Simulation summary

scandium iodide (R-3), substitutional Al impurity at the Sc site (Al_Sc), optimal growth conditions for forming the defect / r2SCAN+rVV10 with HSE06 band edges / defect formation energy ΔHD,q (q = +1, EF = EV): 0.30 eV / defect formation energy ΔHD,q (q = 0, EF = EV): 0.47 eV / defect formation energy ΔHD,q (q = -1, EF = EV): 3.14 eV / defect formation energy ΔHD,q (q = -2, EF = EV): 7.05 eV